compound & symmetry & case & theory & smallest direct quasiparticle gap from G0W0 on top of HSE06 [eV] & G0W0 offset of the lowest direct gap above the band gap (HSE06 starting point) [eV] \\
\hline
Ga$_2$HgSe$_3$ & Pmma & start: HSE06 & G0W0 from HSE06 & 1.42 & 0.23 \\